{"formula": "DyPt2In", "sg": "P63/mmc", "xc": "r²SCAN", "mean Bader atomic volume of dysprosium [Å^3]": 15.7, "mean Bader atomic volume of platinum [Å^3]": 23.4, "mean Bader atomic volume of indium [Å^3]": 17.8}
{"formula": "Zr₂Zn₁₅Al₂", "sg": "R3̄m", "xc": "r²SCAN", "mean Bader atomic volume of zirconium [Å^3]": 16.8, "mean Bader atomic volume of zinc [Å^3]": 14.8, "mean Bader atomic volume of aluminum [Å^3]": 14.0}
{"formula": "Ir₂Ge₃", "sg": "R3̄c", "xc": "r²SCAN", "mean Bader atomic volume of iridium [Å^3]": 20.7, "mean Bader atomic volume of germanium [Å^3]": 16.2}
{"formula": "Rb₃In(OH)₆", "sg": "R3̄c", "xc": "r²SCAN", "mean Bader atomic volume of rubidium [Å^3]": 25.8, "mean Bader atomic volume of indium [Å^3]": 11.8, "mean Bader atomic volume of oxygen [Å^3]": 17.7, "mean Bader atomic volume of hydrogen [Å^3]": 3.5}
{"formula": "WMoTeSe2S", "sg": "P3m1", "xc": "r2SCAN+rVV10", "mean Bader atomic volume of tungsten [Å^3]": 15.1, "mean Bader atomic volume of molybdenum [Å^3]": 13.6, "mean Bader atomic volume of tellurium [Å^3]": 27.2, "mean Bader atomic volume of selenium [Å^3]": 24.2, "mean Bader atomic volume of sulfur [Å^3]": 22.4}
{"formula": "Bi₂₄O₃₃(AsO₄)₂", "sg": "P222", "xc": "r²SCAN", "mean Bader atomic volume of bismuth [Å^3]": 20.1, "mean Bader atomic volume of arsenic [Å^3]": 7.7, "mean Bader atomic volume of oxygen [Å^3]": 14.4}
{"formula": "CaPdSi₂", "sg": "Cmcm", "xc": "r²SCAN", "mean Bader atomic volume of calcium [Å^3]": 13.4, "mean Bader atomic volume of palladium [Å^3]": 22.0, "mean Bader atomic volume of silicon [Å^3]": 19.4}
{"formula": "Ba6MgAg5", "sg": "Cmmm", "xc": "r²SCAN", "mean Bader atomic volume of barium [Å^3]": 31.3, "mean Bader atomic volume of magnesium [Å^3]": 36.0, "mean Bader atomic volume of silver [Å^3]": 39.6}